When CoSe2 (trogtalite, Pa-3, 12 atoms per cell) is measured, the conventional cell volume is 202.3 Å³, or 16.86 Å³ per atom.